- Heusler Co2MnSi (Fm-3m): r2SCAN with spin–orbit coupling magnetization due to electron spin 1.34 T; vs measured: saturation magnetisation 1.27 T (full Heusler)
- V$_2$IrAl (F$\bar{4}$3m): DFT-r2SCAN volume-normalized absorption cross section of a small nanosphere in water (400–700 nm) 6.9 μm²/μm³, volume-normalized absorption cross section of a small nanosphere in water (700–1350 nm) 2.8 μm²/μm³
- AuInGa$_2$O$_6$ (Cmmm): DFT-r2SCAN calculated direct band gap 2.55 eV
- KCoAlCl$_6$ (C2): r2SCAN+U+rVV10 average Bader charge of K 0.88 e, average Bader charge of Co 1.28 e, average Bader charge of Al 2.47 e, average Bader charge of Cl -0.77 e
- Hf$_2$SbSe$_6$ (C2/m): r2SCAN+rVV10 free-carrier plasma energy without interband screening 1.67 eV, lowest unscreened intraband plasma energy over electric-field directions 0.77 eV, energy of the lowest-lying plasmon 18.90 eV, solar absorptance α$_s$ (opaque) 68 %, fraction of daylight transmitted by a 10-nm-thick film 51 %, spectral width of the indefinite-permittivity range 0.09 eV
- SrCaSi (Pnma): r2SCAN+rVV10 crystal density 2.88 g cm⁻³, energy relative to competing phases -20 meV atom⁻¹, cohesive energy 3.56 eV atom⁻¹
- NbTeI$_3$ (P2/c): r2SCAN+rVV10 ratio of bulk modulus to shear modulus 2.68, longitudinal sound velocity 2.10 km/s, shear wave velocity 1.05 km/s, average sound velocity 1.18 km/s, Debye temp. 106 K, minimum lattice thermal conductivity κ$_{min}$ 0.22 W m-1 K-1
- trigonal CdAs$_2$O$_6$(10$\bar{1}$0)/rock-salt PbPo(100) junction: r2SCAN+rVV10 work of separation (WoS) 0.37 J/m2, shortest nearest-neighbor distance across the interface 3.13 Å
- TaNi4P2 (P42/mnm), neutral P vacancy, 28-atom cell: SOGGA electronic density of states near the Fermi level (within about 0.4 eV) 0.764 states/eV per atom
- Ge2TeSe (Pmc21): r2SCAN+rVV10 and r2SCAN isotropic average of the electronic dielectric tensor 37.27
- tetragonal MgF$_2$(100)/tetragonal LaOCl(001) junction: r2SCAN+rVV10 work of separation (WoS) 0.38 J/m2, shortest nearest-neighbor distance across the interface 2.32 Å, interface dipole barrier 0.16 eV
- Ga$_2$GeS (I$\bar{4}$2d), at 600 K: DFT-r2SCAN lattice thermal conductivity along the a axis 4.3 W m-1 K-1, κ$_L$ along b 4.3 W m-1 K-1, lattice thermal conductivity along the c axis 4.3 W m-1 K-1
- Li$_2$TlScI$_6$ (R3): r2SCAN+rVV10 average atomic basin volume of lithium from Bader analysis 4.3 Å3, average atomic basin volume of thallium from Bader analysis 32.0 Å3, average atomic basin volume of scandium from Bader analysis 11.6 Å3, average atomic basin volume of iodine from Bader analysis 49.4 Å3
- half-Heusler TiPtGe (F-43m), at 15 GPa: SCAN cell volume per atom 15.9 Å³/atom
- CaLaAg$_4$Si$_4$ (P4/mmm): DFT-r2SCAN elastic modulus c$_{11}$ 155 GPa, elastic modulus c$_{12}$ 46.4 GPa, elastic modulus c$_{13}$ 65.6 GPa, elastic modulus c$_{33}$ 156 GPa, elastic modulus c$_{44}$ 61.0 GPa, elastic modulus c$_{66}$ 43.8 GPa
- Co2P-type MnFeP: DFT-r2SCAN unscreened plasma frequency 1.48 eV, RMS Fermi velocity 2.41 ×10⁵ m/s, ρ$_0$ × λ 62.9 ×10⁻¹⁶ Ω m², minimum plasma energy ħω_p 1.31 eV, max. plasma freq. 1.75 eV, ρλ product along the best axis 52.3 ×10⁻¹⁶ Ω m²
- GaN/In0.1875Ga0.8125N on ZnO(0001): HSE06 with spin–orbit coupling conduction band offset (second layer relative to the first layer) -0.457 eV, calculated band gap E$_g$ of the first layer 3.036 eV, calculated band gap E$_g$ of the second layer 2.402 eV
- HfTaW$_2$Mo$_4$ (P4/mmm): DFT-r2SCAN electronic density of states near the Fermi level (within about 0.2 eV) 0.561 states/eV per atom
- orthorhombic lanthanum indate (Pnma): DFT-r2SCAN vibrational Helmholtz free energy at 50 K 52 meV atom⁻¹, vibrational Helmholtz free energy at 100 K 50 meV atom⁻¹, vibrational Helmholtz free energy at 200 K 38 meV atom⁻¹, vibrational Helmholtz free energy at 298 K 17 meV atom⁻¹, vibrational Helmholtz free energy at 600 K -85 meV atom⁻¹, vibrational Helmholtz free energy at 1000 K -278 meV atom⁻¹
- C$_{20}$H$_{39}$N$_5$O$_7$ (P1): r2SCAN+rVV10 minimum hydrogen–oxygen bond distance d$_{min}$ 0.98 Å, minimum hydrogen–nitrogen bond distance d$_{min}$ 1.04 Å, minimum carbon–hydrogen bond distance d$_{min}$ 1.08 Å, minimum carbon–oxygen bond distance d$_{min}$ 1.23 Å, minimum carbon–nitrogen bond distance d$_{min}$ 1.35 Å
- Zr$_2$P$_2$TeSe (Imm2): PET-OMat-S (machine-learned potential) shear modulus (VRH average) 52.76 GPa, VRH-averaged elastic modulus E 132.1 GPa, Poisson's ratio from the Hill-averaged bulk and shear moduli 0.252, v$_L$ (polycrystal) 5.121 km/s, transverse sound velocity v$_t$ of the polycrystalline aggregate 2.951 km/s, θ$_D$ from elastic constants 355.9 K
- Ta$_2$Ni$_9$Cu (P4/mmm): DFT-r2SCAN (remark: the magnetic order is undecided) largest atomic magnetic moment 0.31 Bohr magnetons, saturation magnetic polarisation J$_s$ 0.04 T, magnitude of the spin polarisation P at the Fermi energy 55 %, energy change from FM to the most stable non-FM ordering 0.0 meV per magnetic atom
- C1b MnNiSb: r2SCAN+DMFT at 600 K with a fixed double counting, paramagnetic paramagnetic DMFT band gap 0.0 eV, largest equal-time local moment along one axis in DMFT 3.85 Bohr magnetons, maximum persistent local magnetic moment along one axis in the paramagnetic state (DMFT) 3.72 Bohr magnetons; vs measured: band gap 0 eV (C1_b half-Heusler, metallic, no gap)
- Hf$_2$NbS$_3$Te$_3$ (P3m1): rVV10+SOC electronic density of states near the Fermi level (within about 0.2 eV) 0.537 states/eV per atom
- CdBr$_2$/WS$_2$ van der Waals heterostructure: HSE06 with r2SCAN's spin-orbit shift calculated band gap E$_g$ of the bottom layer 2.04 eV, calculated band gap E$_g$ of the top layer 4.38 eV
- Sr$_2$Sb$_2$O$_2$Te$_3$ (C2/m): r2SCAN with spin–orbit coupling (remark: The undoped crystal's own electrons and holes change the coefficient by 10 μV/K or more up to 10¹⁹ per cm³ at 600 K and up to 10¹⁹ at 900 K, and the second set's often at heavier doping and lower temperature too. Those values hang on the gap, and on giving electrons and holes the same relaxation time. r2SCAN usually makes a gap too narrow. HSE06 gives these bands a gap of 0.53 eV) Seebeck coefficient at zero doping and 300 K with 1/τ(E) ∝ DOS(E) 506 μV/K, Seebeck coefficient at zero doping and 600 K with 1/τ(E) ∝ DOS(E) 252 μV/K, Seebeck coefficient at zero doping and 900 K with 1/τ(E) ∝ DOS(E) 172 μV/K
- ScRu$_6$Al$_5$ (Immm): DFT-r2SCAN free-carrier plasma energy without interband screening 5.13 eV, lowest unscreened intraband plasma energy over electric-field directions 4.72 eV, energy of the lowest-lying plasmon 20.36 eV, negative of the ratio of the real to the imaginary part of the permittivity at 633 nm 0.57, solar absorptance α$_s$ (opaque) 36 %, fraction of daylight transmitted by a 10-nm-thick film 52 %
- Ir$_5$Ge$_7$ (I4mm), neutral Ge monovacancy (V$_{Ge}$) (5-fold site), 36-atom cell, Ge-rich: MACE-MPA-0 (machine-learned potential) formation energy 2.01 eV
- monoclinic Nb$_2$O$_5$(100)/rhombohedral MoS$_2$(0001) junction: r2SCAN+rVV10 work of separation (WoS) 0.38 J/m2, shortest nearest-neighbor distance across the interface 3.00 Å, interface dipole barrier 0.19 eV
- V$_6$Pd$_2$CuAu (Amm2), -3% uniaxial strain along [001]: DFT-r2SCAN calculated VBM–CBM gap 0.00 eV
- Ti2Ga0.75Ge0.25C (P63/mmc), random alloy: DFT-r2SCAN energy of mixing -9.2 meV atom⁻¹, interaction parameter Ω -0.197 eV per shared site, crystal density 5.47 g cm⁻³, excess volume relative to Vegard's law -0.1 %
- Sc$_2$InGaO$_6$ (R3), +1.5% uniaxial strain along [11-20], other dimensions held: DFT-r2SCAN strain energy 2.386 meV atom⁻¹, σ (uniaxial, tension positive) 4.778 GPa